monolayer antimonene on Ti(11-20)
functional: r²SCAN+rVV10
remark: the sheet didn't stay whole
unrelaxed work of separation: 4.123 J/m²
spacing: 1.461 Å
work function of the contact: 3.297 eV
change of vacuum level on adding the sheet: 1.020 eV

1L SnO on a TiC(100) electrode
functional: r²SCAN+rVV10
unrelaxed work of separation: 0.745 J/m²
spacing: 2.638 Å
work function of the contact: 4.516 eV
change of vacuum level on adding the sheet: -1.110 eV

1L α-In2Se3 (tetrahedral In down) on a VN(100) electrode
functional: r²SCAN+rVV10
unrelaxed work of separation: 0.425 J/m²
spacing: 3.103 Å
work function of the contact: 3.797 eV
change of vacuum level on adding the sheet: 1.585 eV

1L PtS2 on a TaSe2 electrode
functional: r²SCAN+rVV10
unrelaxed work of separation: 0.315 J/m²
spacing: 3.12 Å
work function of the contact: 5.62 eV
change of vacuum level on adding the sheet: -0.00771 eV

1L InSe on a Pb(111) electrode
functional: r²SCAN+rVV10
unrelaxed work of separation: 0.352 J/m²
spacing: 3.324 Å
work function of the contact: 3.791 eV
change of vacuum level on adding the sheet: 0.388 eV

monolayer HfS2 on Cd(0001)
functional: r²SCAN+rVV10
unrelaxed work of separation: 0.481 J/m²
spacing: 3.03 Å
work function of the contact: 4.05 eV
change of vacuum level on adding the sheet: 1.00 eV

1L MoTe2 on a Ru(0001) electrode
functional: r²SCAN+rVV10
unrelaxed work of separation: 1.625 J/m²
spacing: 2.497 Å
work function of the contact: 5.186 eV
change of vacuum level on adding the sheet: -0.825 eV

1L ZrS3 on a NiSi2(111) electrode
functional: r²SCAN+rVV10
unrelaxed work of separation: 0.360 J/m²
spacing: 3.06 Å
work function of the contact: 4.646 eV
change of vacuum level on adding the sheet: 0.115 eV

monolayer α-In2Se3 (octahedral In down) on Pb(111)
functional: r²SCAN+rVV10
unrelaxed work of separation: 0.550 J/m²
spacing: 3.035 Å
work function of the contact: 3.857 eV

1L WS2 on a TaS2 electrode
functional: r²SCAN+rVV10
unrelaxed work of separation: 0.299 J/m²
spacing: 3.31 Å
work function of the contact: 6.14 eV
change of vacuum level on adding the sheet: -0.330 eV

1L GeSe on a PtTe electrode
functional: r²SCAN+rVV10
unrelaxed work of separation: 0.379 J/m²
spacing: 3.314 Å
work function of the contact: 4.775 eV
change of vacuum level on adding the sheet: -0.026 eV

1L arsenene on a Pt(100) electrode
functional: r²SCAN+rVV10
unrelaxed work of separation: 2.265 J/m²
spacing: 2.127 Å
work function of the contact: 5.816 eV
change of vacuum level on adding the sheet: -1.122 eV

1L GeS on a Ga(010) electrode
functional: r²SCAN+rVV10
remark: the sheet didn't stay whole
unrelaxed work of separation: 1.02 J/m²
spacing: 2.42 Å
work function of the contact: 4.84 eV
change of vacuum level on adding the sheet: -0.530 eV

1L MoS2 on an Y(0001) electrode
functional: r²SCAN+rVV10
unrelaxed work of separation: 1.95 J/m²
spacing: 2.30 Å
work function of the contact: 3.35 eV
change of vacuum level on adding the sheet: 1.38 eV

1L WS2 on an Ag(110) electrode
functional: r²SCAN+rVV10
unrelaxed work of separation: 0.698 J/m²
spacing: 2.53 Å
work function of the contact: 4.12 eV

1L antimonene on a Ru(10-11) electrode
functional: r²SCAN+rVV10
remark: the sheet didn't stay whole
unrelaxed work of separation: 3.453 J/m²
spacing: 1.957 Å
work function of the contact: 5.088 eV
change of vacuum level on adding the sheet: -0.773 eV

1L GeSe on a ZrN(100) electrode
functional: r²SCAN+rVV10
unrelaxed work of separation: 1.16 J/m²
spacing: 3.02 Å
work function of the contact: 2.20 eV
change of vacuum level on adding the sheet: 1.47 eV

1L MoSe2 on a TiN(100) electrode
functional: r²SCAN+rVV10
unrelaxed work of separation: 0.874 J/m²
spacing: 2.887 Å
work function of the contact: 2.809 eV
change of vacuum level on adding the sheet: 1.227 eV

1L WS2 on a HfN(100) electrode
functional: r²SCAN+rVV10
unrelaxed work of separation: 1.16 J/m²
spacing: 2.83 Å
work function of the contact: 2.27 eV
change of vacuum level on adding the sheet: 1.88 eV

1L PtS2 on a HfN(100) electrode
functional: r²SCAN+rVV10
remark: the sheet didn't stay whole
unrelaxed work of separation: 2.66 J/m²
spacing: 2.54 Å
work function of the contact: 2.25 eV
change of vacuum level on adding the sheet: 2.93 eV

1L MoS2 on a Ru(0001) electrode
functional: r²SCAN+rVV10
unrelaxed work of separation: 1.749 J/m²
spacing: 2.259 Å
work function of the contact: 5.073 eV
change of vacuum level on adding the sheet: -0.248 eV

monolayer GaS on Pb(111)
functional: r²SCAN+rVV10
unrelaxed work of separation: 0.291 J/m²
spacing: 3.409 Å
work function of the contact: 3.887 eV
change of vacuum level on adding the sheet: 0.149 eV

1L InSe on an Al(111) electrode
functional: r²SCAN+rVV10
unrelaxed work of separation: 0.343 J/m²
spacing: 3.24 Å
work function of the contact: 4.16 eV
change of vacuum level on adding the sheet: 0.145 eV

1L WS2 on a Mg(10-10) electrode
functional: r²SCAN+rVV10
unrelaxed work of separation: 0.487 J/m²
spacing: 2.55 Å
work function of the contact: 3.74 eV